First-principles data

When UNiC2 [P4/nmm] is calculated with r2SCAN meta-GGA, the imaginary part of the interband dielectric function at 3 eV is 15 and the imaginary part of the interband dielectric function at 5 eV is 6.0.
When ordered BaSb$_{0.5}$As$_{0.5}$ [Cm] is calculated with r2SCAN+rVV10, the imaginary part of the interband dielectric function at 3 eV is 8.0 and the imaginary part of the interband dielectric function at 5 eV is 7.3.
We ran r2SCAN+rVV10 on Sr5Au2N2 [C2/m] and found that its imaginary part of the interband dielectric function at 0.5 eV is 23, its imaginary part of the interband dielectric function at 0.75 eV is 14, its imaginary part of the interband dielectric function at 1 eV is 10, its imaginary part of the interband dielectric function at 1.25 eV is 10, its imaginary part of the interband dielectric function at 1.5 eV is 8.0 and its imaginary part of the interband dielectric function at 2 eV is 10.
We ran r2SCAN meta-GGA on CaPd$_2$P$_2$ [P4/mmm] and found that its imaginary part of the interband dielectric function at 3 eV is 7.0 and its imaginary part of the interband dielectric function at 5 eV is 7.5.
When Ba8PdPt3 [R-3m] is calculated with r2SCAN+rVV10, the imaginary part of the interband dielectric function at 3 eV is 3.6 and the imaginary part of the interband dielectric function at 5 eV is 3.9.
When La2CuSi3 [Fmmm] is calculated with r2SCAN meta-GGA, the imaginary part of the interband dielectric function at 0.5 eV is 38, the imaginary part of the interband dielectric function at 0.75 eV is 17, the imaginary part of the interband dielectric function at 1 eV is 18, the imaginary part of the interband dielectric function at 1.25 eV is 22, the imaginary part of the interband dielectric function at 1.5 eV is 25 and the imaginary part of the interband dielectric function at 2 eV is 17.
When YIrGe [P4/nmm] is calculated with r2SCAN meta-GGA, the imaginary part of the interband dielectric function at 3 eV is 12 and the imaginary part of the interband dielectric function at 5 eV is 9.6.
When Zr5Al [P4/mmm] is calculated with r2SCAN meta-GGA, the imaginary part of the interband dielectric function at 3 eV is 17 and the imaginary part of the interband dielectric function at 5 eV is 7.5.
We ran r2SCAN meta-GGA on YAuAl$_4$Ge$_2$ [R$\bar{3}$m] and found that its imaginary part of the interband dielectric function at 0.5 eV is 18, its imaginary part of the interband dielectric function at 0.75 eV is 15, its imaginary part of the interband dielectric function at 1 eV is 8.6, its imaginary part of the interband dielectric function at 1.25 eV is 10, its imaginary part of the interband dielectric function at 1.5 eV is 14 and its imaginary part of the interband dielectric function at 2 eV is 16.
We ran r2SCAN meta-GGA on Mg$_2$Zn$_7$ [R$\bar{3}$m] and found that its imaginary part of the interband dielectric function at 3 eV is 13 and its imaginary part of the interband dielectric function at 5 eV is 2.1.
We ran r2SCAN meta-GGA on SrCu [Pnma] and found that its imaginary part of the interband dielectric function at 0.5 eV is 38, its imaginary part of the interband dielectric function at 0.75 eV is 59, its imaginary part of the interband dielectric function at 1 eV is 30, its imaginary part of the interband dielectric function at 1.25 eV is 22, its imaginary part of the interband dielectric function at 1.5 eV is 17 and its imaginary part of the interband dielectric function at 2 eV is 8.7.
We ran r2SCAN meta-GGA on BaHfZn$_4$ [P6/mmm] and found that its imaginary part of the interband dielectric function at 3 eV is 10 and its imaginary part of the interband dielectric function at 5 eV is 6.2.
We ran r2SCAN meta-GGA on Sc$_4$SiCBi [Cmcm] and found that its imaginary part of the interband dielectric function at 0.5 eV is 19, its imaginary part of the interband dielectric function at 0.75 eV is 19, its imaginary part of the interband dielectric function at 1 eV is 20, its imaginary part of the interband dielectric function at 1.25 eV is 14, its imaginary part of the interband dielectric function at 1.5 eV is 13 and its imaginary part of the interband dielectric function at 2 eV is 15.
When Mg$_2$Zn$_2$In$_3$ [Cmmm] is calculated with r2SCAN meta-GGA, the imaginary part of the interband dielectric function at 0.5 eV is 109, the imaginary part of the interband dielectric function at 0.75 eV is 95, the imaginary part of the interband dielectric function at 1 eV is 77, the imaginary part of the interband dielectric function at 1.25 eV is 46, the imaginary part of the interband dielectric function at 1.5 eV is 36 and the imaginary part of the interband dielectric function at 2 eV is 24.
We ran r2SCAN meta-GGA on YAlB$_4$ [Pbam] and found that its imaginary part of the interband dielectric function at 0.5 eV is 85, its imaginary part of the interband dielectric function at 0.75 eV is 42, its imaginary part of the interband dielectric function at 1 eV is 25, its imaginary part of the interband dielectric function at 1.25 eV is 16, its imaginary part of the interband dielectric function at 1.5 eV is 14 and its imaginary part of the interband dielectric function at 2 eV is 9.6.
We ran r2SCAN meta-GGA on BaPt$_2$As$_2$ [C2/m] and found that its imaginary part of the interband dielectric function at 0.5 eV is 4.6, its imaginary part of the interband dielectric function at 0.75 eV is 10, its imaginary part of the interband dielectric function at 1 eV is 11, its imaginary part of the interband dielectric function at 1.25 eV is 16, its imaginary part of the interband dielectric function at 1.5 eV is 21 and its imaginary part of the interband dielectric function at 2 eV is 16.